1. Al3GaP2Sb2 (C2): PBEsol hardness (Vickers, empirical estimate) 5.618 GPa, polycrystalline longitudinal elastic wave velocity vl 5.486 km/s, vt (polycrystal) 3.087 km/s, elastic Debye temperature θD 353.3 K
2. Ca3Pt2Au (Cmmm): r2SCAN (remark: metallic, and in good metals electrons carry most of the heat) ratio of bulk to shear moduli (K/G) 2.24, P-wave velocity VP 3.51 km/s, transverse speed of sound 1.86 km/s, Debye sound velocity vD 2.07 km/s, Debye temperature 221 K, minimum lattice contribution to the thermal conductivity 0.52 W/mK
3. LiPTeO5 (P-1): r2SCAN tellurium electric field gradient (Vzz) -54.9 ×10²¹ V/m², electric field gradient asymmetry η at the tellurium nucleus 0.22
4. CsEuBr3 (Pnma): r2SCAN+rVV10 hole effective mass along the a axis 23 mₑ, hole effective mass along the b axis 25 mₑ, mh* (∥ c) 27 mₑ
5. BaH2CdO2Cl2 (#156): HSE06 formation energy -1.6 eV/atom
6. Na3C2As (#166): PBEsol computed band gap Eg 0.0 eV
7. Cs2KI3 (#164): HSE06 computed band gap Eg 4.8 eV
8. Mg2MnN2 (#12): r2SCAN shifted to the HSE06 gap n∞ 3.28, high-frequency dielectric constant ε∞ 10.7, birefringence Δn at long wavelengths 0.632, birefringence Δn at 589 nm 1.528, photon energy hν at the 1 per micron onset of direct absorption 1.22 eV
9. Ta3W2Mo3 (Pmmm): r2SCAN L* 78, colour parameter a* 3, b* -1, C* 3
10. NaScGe2O6 (#15): r2SCAN electron Fröhlich coupling constant 2.01, polaron binding energy E_pol (electron) 144 meV, polaron mass for electrons 0.72 mₑ, average longitudinal optical (LO) phonon energy 70 meV
11. LiPSe2 (#9): r2SCAN 3p orbital population per P atom (occupied states) 3.0, 4p orbital population per Se atom (occupied states) 4.5, normalized first moment of the occupied Se 4p projected density of states about the VBM -2.64 eV
12. SrAu6Ge2 (#123): r2SCAN rigidity modulus 20.2 GPa, modulus of elasticity 56.5 GPa, Poisson's coefficient ν 0.40, mass per unit volume 13.2 g cm⁻³, K 93.9 GPa, universal anisotropy index A^U 4.1
13. Fe3GaN (#166): r2SCAN volume per atom 11 Å3/atom
14. La2AsO2 (#139): r2SCAN imaginary part of the interband dielectric function at 3 eV 0.66, imaginary part of the interband dielectric function at 5 eV 3.5
15. LaOsSi3 (I4mm): r2SCAN electronic DOS at the Fermi energy 0.37 per eV per atom
16. Na3AgU2Te6 (#12): r2SCAN+rVV10 magnitude of the U spin magnetic moment with spin-orbit coupling 2.08 μB
17. RbLiS (#216): LDA computed band gap Eg 2.3 eV
18. Y2MnSi (#38): r2SCAN imaginary part of the interband dielectric function at 0.5 eV 13, imaginary part of the interband dielectric function at 0.75 eV 18, imaginary part of the interband dielectric function at 1 eV 25, imaginary part of the interband dielectric function at 1.25 eV 23, imaginary part of the interband dielectric function at 1.5 eV 19, imaginary part of the interband dielectric function at 2 eV 18
19. GeSiO4 (#152), vacant oxygen site (Va_O), site 6c at 0.11 0.7 0.28: r2SCAN with HSE06 band edges (remark: further charges may be stable) 0–0 transition energy for electron capture starting from charge state +2 3.90 eV, Franck–Condon shift for electron capture at charge +2 2.61 eV, avg. phonon energy (e⁻ capture at q = +2) 29 meV, lower bound on the electron–phonon coupling strength (Huang–Rhys S) for electron capture at defect charge +2 88.8, classical barrier for electron capture by multiphonon emission at a center of charge +2 0.16 eV, emission peak energy for radiative electron capture in charge state +2 1.30 eV
20. SrMg9Ga3 (#12), (010) surface plane, outermost layer a half layer of SrMgGa, subsurface 2 Mg: r2SCAN outward displacement of the outermost Sr atoms relative to the slab centre -0.05 Å, outward displacement of the outermost Mg atoms relative to the slab centre 0.07 Å, outward displacement of the outermost Ga atoms relative to the slab centre -0.28 Å
21. Pb(111) contact to WSe2 monolayer: r2SCAN+rVV10 work of separation without relaxation 0.398 J/m^2, equilibrium interlayer distance deq 3.42 Å, work function Φ of the contact 3.74 eV
22. Ba2IrO4 (#139), -1% biaxial strain in the (110) plane: r2SCAN lowest zone-center optical phonon frequency (negative if imaginary) 95.50 cm^-1
23. Cd3SnTe4 (R-3m), on the lattice of Pb3SnTe4: r2SCAN (remark: without LO-TO splitting) ω_max(Γ) 108 cm^-1
24. AgCu2AsTe4 (I-42m): r2SCAN density of states within about 0.2 eV of the Fermi energy 0.208 states/eV per atom
25. Co3S4 (C2/m): r2SCAN cobalt 3d density of states at the Fermi energy per eV per cobalt atom 0.28, sulfur 3p density of states at the Fermi energy per eV per sulfur atom 0.12
26. Na3HO (#11): r2SCAN shifted to the HSE06 gap n∞ 1.63, high-frequency dielectric constant ε∞ 2.67, n at 589 nm 1.68, birefringence Δn at long wavelengths 0.051, birefringence Δn at 589 nm 0.059, reciprocal dispersive power 17
27. BaLa2Te3 (#71): r2SCAN+rVV10 unscreened plasma frequency 3.86 eV, square root of the mean-square Fermi velocity 6.39 ×10⁵ m/s, bulk resistivity × electron mean free path 21.6 ×10⁻¹⁶ Ω m², ħω_p,min 3.51 eV, maximum plasma energy ħω_p 4.08 eV, ρλ product along the best axis 18.8 ×10⁻¹⁶ Ω m²
28. HfTi2O6 (P42/mnm): HSE06, on the structure from r2SCAN, of the electrons alone, at long wavelengths HSE06-calculated refractive-index anisotropy Δn 0.148, HSE06 refractive index 2.307
29. MgInCrO4 (#91): r2SCAN+U rms vibrational amplitude of oxygen in the c direction at 298 K 0.071 Å, rms thermal displacement of O atoms normal to the c axis at 298 K 0.070 Å
30. SrAu2AgZn2 (#164), (11-20) surface plane, 6.7 Å film: PBEsol work function 3.8 eV
31. Ga4Sb2O9 (#55): r2SCAN BTE-calculated LTC along the a axis at room temperature using r2SCAN 3.59 W/mK, lattice thermal conductivity along the b axis at room temperature (BTE, r2SCAN) 4.46 W/mK, lattice contribution to the c-axis thermal conductivity at room temperature from Boltzmann transport theory at the r2SCAN level 4.84 W/mK, Λ50 at room temperature (phonon BTE, r2SCAN) 72.8 nm, average lattice thermal conductivity κL at room temperature without isotope scattering (Boltzmann transport equation, r2SCAN) 4.31 W/mK, Γ_4ph/Γ_total of heat-carrying phonons at room temperature (r2SCAN, BTE) 19.7 %
32. Rb4ThO4 (#12), at 300 K: r2SCAN median velocity of phonons carrying heat along the worst-conducting direction 1.1 km/s, median lifetime of heat-carrying phonons along the direction of lowest thermal conductivity 17 ps